First-principles data

## ZrFe₆Ge₆ (zirconium iron germanide) (No. 191)
r²SCAN results
unit-cell volume: 180.7 Å³
number of atoms in the cell: 13
volume per atom: 13.90 Å³

## KWF₇ (potassium tungsten fluoride) (No. 63)
r²SCAN results
unit-cell volume (Z = 4): 801.4 Å³

## Sc₂Nb₄Sn₃C₃ (scandium niobium tin carbide) (No. 15)
r²SCAN results
unit-cell volume (Z = 4): 783.4 Å³

## rhombohedral perovskite lanthanum gallate
PET-OMAD-S (machine-learned potential) results
unit-cell volume (hexagonal axes, Z = 6): 358.4 Å³